First-principles data

r²SCAN with HSE06 band edges predicts that the hydrogen interstitial in okayamalite (Ca₂SiB₂O₇) (at the allowed chemical potentials that minimize its formation energy) has an energy of defect formation with the Fermi level at the gap centre of 2.00 eV.
r²SCAN gives Ca₂Ru₃O₈ [C2/m] a C44 of 45.8 GPa, a C55 of 50.0 GPa, a C66 of 29.7 GPa, a C15 of -1.6 GPa, a C25 of 1.8 GPa and a C35 of -6.5 GPa.
HSE06+D3 gives LiAgAl₂Se₄ [I4̄] a cell volume per atom of 22.8 Å3/atom.
r²SCAN gives Ba3WO5I2 [Cmcm] a W-site Vzz of 35.8 ×10²¹ V/m² and an EFG asymmetry parameter η at the W site of 0.05.